Computed values

CaMg2Cu [P4/nmm] | DFT (r2SCAN) | interband part of Im ε(ω) at a photon energy of 0.5 eV: 100 | interband part of Im ε(ω) at a photon energy of 0.75 eV: 47 | interband part of Im ε(ω) at a photon energy of 1 eV: 31 | interband part of Im ε(ω) at a photon energy of 1.25 eV: 25 | interband part of Im ε(ω) at a photon energy of 1.5 eV: 15 | interband part of Im ε(ω) at a photon energy of 2 eV: 9.0
Mg5Au4Al4 [I4/m] | DFT (r2SCAN) | interband part of Im ε(ω) at a photon energy of 0.5 eV: 149 | interband part of Im ε(ω) at a photon energy of 0.75 eV: 84 | interband part of Im ε(ω) at a photon energy of 1 eV: 59 | interband part of Im ε(ω) at a photon energy of 1.25 eV: 37 | interband part of Im ε(ω) at a photon energy of 1.5 eV: 29 | interband part of Im ε(ω) at a photon energy of 2 eV: 19
Ti3RhC [Imma] | DFT (r2SCAN) | interband part of Im ε(ω) at a photon energy of 3 eV: 20 | interband part of Im ε(ω) at a photon energy of 5 eV: 10
BaSrRh4Sn2 [P-6m2] | DFT (r2SCAN) | interband part of Im ε(ω) at a photon energy of 0.5 eV: 49 | interband part of Im ε(ω) at a photon energy of 0.75 eV: 35 | interband part of Im ε(ω) at a photon energy of 1 eV: 28 | interband part of Im ε(ω) at a photon energy of 1.25 eV: 18 | interband part of Im ε(ω) at a photon energy of 1.5 eV: 14 | interband part of Im ε(ω) at a photon energy of 2 eV: 11
Sr2IrPt3Ga4 [P-4m2] | DFT (r2SCAN) | interband part of Im ε(ω) at a photon energy of 3 eV: 7.6 | interband part of Im ε(ω) at a photon energy of 5 eV: 4.8
CaRh6SiP3 [P-6m2] | DFT (r2SCAN) | interband part of Im ε(ω) at a photon energy of 3 eV: 16 | interband part of Im ε(ω) at a photon energy of 5 eV: 8.8
CaPb2PtO6 [Cmmm] | DFT (r2SCAN) | interband part of Im ε(ω) at a photon energy of 0.5 eV: 2.4 | interband part of Im ε(ω) at a photon energy of 0.75 eV: 4.7 | interband part of Im ε(ω) at a photon energy of 1 eV: 6.4 | interband part of Im ε(ω) at a photon energy of 1.25 eV: 6.3 | interband part of Im ε(ω) at a photon energy of 1.5 eV: 4.9 | interband part of Im ε(ω) at a photon energy of 2 eV: 4.6
Y2IrAg [Fm-3m] | DFT (r2SCAN) | interband part of Im ε(ω) at a photon energy of 0.5 eV: 49 | interband part of Im ε(ω) at a photon energy of 0.75 eV: 58 | interband part of Im ε(ω) at a photon energy of 1 eV: 21 | interband part of Im ε(ω) at a photon energy of 1.25 eV: 9.6 | interband part of Im ε(ω) at a photon energy of 1.5 eV: 8.0 | interband part of Im ε(ω) at a photon energy of 2 eV: 9.7
Rb2HgBr [Cmcm] | r²SCAN+rVV10 | interband part of Im ε(ω) at a photon energy of 3 eV: 0.52 | interband part of Im ε(ω) at a photon energy of 5 eV: 1.2
HfV4Mn5 [P4/mmm] | DFT (r2SCAN) | interband part of Im ε(ω) at a photon energy of 0.5 eV: 44 | interband part of Im ε(ω) at a photon energy of 0.75 eV: 37 | interband part of Im ε(ω) at a photon energy of 1 eV: 33 | interband part of Im ε(ω) at a photon energy of 1.25 eV: 25 | interband part of Im ε(ω) at a photon energy of 1.5 eV: 20 | interband part of Im ε(ω) at a photon energy of 2 eV: 18
Zr2TlC [P63/mmc] | DFT (r2SCAN) | interband part of Im ε(ω) at a photon energy of 3 eV: 11 | interband part of Im ε(ω) at a photon energy of 5 eV: 9.9
SrRhCuSb2 [P4/nmm] | DFT (r2SCAN) | interband part of Im ε(ω) at a photon energy of 0.5 eV: 50 | interband part of Im ε(ω) at a photon energy of 0.75 eV: 32 | interband part of Im ε(ω) at a photon energy of 1 eV: 24 | interband part of Im ε(ω) at a photon energy of 1.25 eV: 13 | interband part of Im ε(ω) at a photon energy of 1.5 eV: 12 | interband part of Im ε(ω) at a photon energy of 2 eV: 7.3
Hf2VPt [P4/mmm] | DFT (r2SCAN) | interband part of Im ε(ω) at a photon energy of 3 eV: 15 | interband part of Im ε(ω) at a photon energy of 5 eV: 10
AgInS2 [Pmn21] | r²SCAN+rVV10 | interband part of Im ε(ω) at a photon energy of 0.5 eV: 2.4 | interband part of Im ε(ω) at a photon energy of 0.75 eV: 1.4 | interband part of Im ε(ω) at a photon energy of 1 eV: 2.0 | interband part of Im ε(ω) at a photon energy of 1.25 eV: 2.6 | interband part of Im ε(ω) at a photon energy of 1.5 eV: 3.1 | interband part of Im ε(ω) at a photon energy of 2 eV: 3.4
W2CrMn3 [R-3m] | DFT (r2SCAN) | interband part of Im ε(ω) at a photon energy of 0.5 eV: 64 | interband part of Im ε(ω) at a photon energy of 0.75 eV: 47 | interband part of Im ε(ω) at a photon energy of 1 eV: 39 | interband part of Im ε(ω) at a photon energy of 1.25 eV: 34 | interband part of Im ε(ω) at a photon energy of 1.5 eV: 33 | interband part of Im ε(ω) at a photon energy of 2 eV: 34
Mg5PdAl [P4/mmm] | DFT (r2SCAN) | interband part of Im ε(ω) at a photon energy of 0.5 eV: 63 | interband part of Im ε(ω) at a photon energy of 0.75 eV: 43 | interband part of Im ε(ω) at a photon energy of 1 eV: 29 | interband part of Im ε(ω) at a photon energy of 1.25 eV: 33 | interband part of Im ε(ω) at a photon energy of 1.5 eV: 38 | interband part of Im ε(ω) at a photon energy of 2 eV: 22